Calculations on LuRbO2 (I-42d, No. 122) with r2SCAN, of the electrons alone, at long wavelengths yield an optical index n of 1.720 and a birefringence Δn of 0.016. Calculations on ordered Zr0.5Ti0.5O2 (Pc, No. 7) with r2SCAN, of the electrons alone, at long wavelengths yield an optical index n of 2.377 and a birefringence Δn of 0.185. Experiment gives Zr0.5Ti0.5O2 (Pbcn) a refractive index of 2.2 (film, at 500 nm). With r2SCAN, of the electrons alone, at long wavelengths, we obtain for Lu3Al2F15 (P2/c) an optical index n of 1.384 and a birefringence Δn of 0.012. With PBEsol, of the electrons alone, at long wavelengths, we obtain for AlKSi2O6 (P21, No. 4) an optical index n of 1.538 and a birefringence Δn of 0.014. In the lab, AlKSi2O6 (leucite, I41/a) shows a refractive index of 1.51 (at 589 nm, single value) and a size of the birefringence of 0.001 (at 589 nm, approximate). Calculations on SnPbLi2S4 (I-42m, No. 121) with r2SCAN, of the electrons alone, at long wavelengths yield an optical index n of 2.600 and a birefringence Δn of 0.076. Calculations on YCuZnP2 (P3m1) with r2SCAN, of the electrons alone yield an optical index n of 3.950 and a birefringence Δn of 0.167. With r2SCAN, of the electrons alone, at long wavelengths, we obtain for NbAgO3 (Pmc21, No. 26) an optical index n of 2.455 and a birefringence Δn of 0.180. Calculations on MgF2 (I4/m, No. 87) with r2SCAN, of the electrons alone, at long wavelengths yield an optical index n of 1.324 and a birefringence Δn of 0.025. When MgF2 (P42/mnm) is measured, the refractive index is 1.39 (at 633 nm) and the size of the birefringence is 0.012 (single crystal, green light, optically positive). Calculations on TlSbF6 (R-3) with r2SCAN, of the electrons alone, at long wavelengths yield an optical index n of 1.555 and a birefringence Δn of 0.022. With r2SCAN, of the electrons alone, at long wavelengths, we obtain for BiAgO2 (R-3m, No. 166) an optical index n of 2.448 and a birefringence Δn of 0.265. Calculations on AlNaSe2 (I-42d, No. 122) with r2SCAN, of the electrons alone, at long wavelengths yield an optical index n of 2.075 and a birefringence Δn of 0.003. With r2SCAN, of the electrons alone, at long wavelengths, we obtain for VNaO3 (R3m, No. 160) an optical index n of 2.269 and a birefringence Δn of 0.343. Experiment gives VNaO3 (β, metamunirite, Pnma) a refractive index of 1.78 (at 589 nm, least principal value). Calculations on ordered BeIn0.75Al1.25S4 (Pm, No. 6) with r2SCAN, of the electrons alone, at long wavelengths yield an optical index n of 2.483 and a birefringence Δn of 0.034. With r2SCAN, of the electrons alone, at long wavelengths, we obtain for W4K2O13 (C2, No. 5) an optical index n of 1.924 and a birefringence Δn of 0.281. Calculations on TcLiO4 (Fd-3m, No. 227) with PBEsol, of the electrons alone yield an optical index n of 1.733 and a birefringence Δn of 0.000. Calculations on Al3ScC3 (R3m, No. 160) with r2SCAN, of the electrons alone, at long wavelengths yield an optical index n of 3.095 and a birefringence Δn of 0.012. With r2SCAN, of the electrons alone, at long wavelengths, we obtain for Mo3Li3Na4O12Cl (P-43n, No. 218) an optical index n of 1.545 and a birefringence Δn of 0.000. Calculations on MgKCl3 (P4/mbm, No. 127) with r2SCAN, of the electrons alone, at long wavelengths yield an optical index n of 1.634 and a birefringence Δn of 0.003.